Calculations on Na2U2O7 (C2/m) with DFT (r2SCAN) yield a C$_{11}$ of 81.7 GPa, a C$_{12}$ of 39.5 GPa, a C$_{13}$ of 44.2 GPa, a C$_{22}$ of 160 GPa, a C$_{23}$ of 77.7 GPa and a C$_{33}$ of 184 GPa.
Calculations on NiCrTiS4 (Imma) with DFT (r2SCAN) yield a C$_{44}$ of 48.3 GPa, a C$_{55}$ of 43.1 GPa and a C$_{66}$ of 50.5 GPa.
With r²SCAN+rVV10, we obtain for C$_{14}$H$_{14}$OSe (P$\bar{1}$) a C$_{45}$ of -0.8 GPa, a C$_{46}$ of 0.3 GPa and a C$_{56}$ of -2.1 GPa.
With DFT (r2SCAN), we obtain for Pd$_{2}$As$_{2}$O$_{7}$ (C2/m) a C$_{46}$ of 34.6 GPa.
Calculations on LiMg$_{2}$Ga (Fm$\bar{3}$m) with DFT (r2SCAN) yield a C$_{11}$ of 68.1 GPa, a C$_{12}$ of 33.8 GPa and a C$_{44}$ of 44.8 GPa.
With r²SCAN+U+rVV10, we obtain for C$_{4}$H$_{12}$N$_{2}$O$_{10}$P$_{2}$V$_{2}$ (P2$_{1}$/c) a C$_{44}$ of 38.5 GPa, a C$_{55}$ of 18.5 GPa, a C$_{66}$ of 21.9 GPa, a C$_{15}$ of -12.5 GPa, a C$_{25}$ of -1.4 GPa and a C$_{35}$ of -14.0 GPa.
With r²SCAN+U, we obtain for CaLaCrSnO$_{6}$ (Pc) a C$_{11}$ of 293 GPa, a C$_{12}$ of 133 GPa, a C$_{13}$ of 122 GPa, a C$_{22}$ of 279 GPa, a C$_{23}$ of 109 GPa and a C$_{33}$ of 300 GPa.
Calculations on Nb$_{6}$CoAs$_{2}$ (P$\bar{6}$2m) with DFT (r2SCAN) yield a C$_{11}$ of 316 GPa, a C$_{12}$ of 159 GPa, a C$_{13}$ of 135 GPa, a C$_{33}$ of 297 GPa and a C$_{44}$ of 79.2 GPa.
Calculations on Fe$_{2}$Ir$_{3}$ (R$\bar{3}$m) with DFT (r2SCAN) yield a C$_{11}$ of 509 GPa, a C$_{12}$ of 159 GPa, a C$_{13}$ of 157 GPa, a C$_{33}$ of 512 GPa, a C$_{44}$ of 109 GPa and a C$_{14}$ of -33.9 GPa.
With DFT (r2SCAN), we obtain for Gd3Zn11 (Immm) a C$_{11}$ of 159 GPa, a C$_{12}$ of 71.0 GPa, a C$_{13}$ of 28.8 GPa, a C$_{22}$ of 100 GPa, a C$_{23}$ of 69.2 GPa and a C$_{33}$ of 143 GPa.
With DFT (r2SCAN), we obtain for Sc4AgZn3 (R-3m) a C$_{11}$ of 158 GPa, a C$_{12}$ of 52.9 GPa, a C$_{13}$ of 39.9 GPa, a C$_{33}$ of 172 GPa, a C$_{44}$ of 38.8 GPa and a C$_{14}$ of -19.7 GPa.
Calculations on Ti$_{2}$CoRhBi$_{2}$ (Pm) with DFT (r2SCAN) yield a C$_{44}$ of 58.0 GPa, a C$_{55}$ of 58.0 GPa, a C$_{66}$ of 50.4 GPa, a C$_{15}$ of 7.6 GPa, a C$_{25}$ of -6.2 GPa and a C$_{35}$ of 0.2 GPa.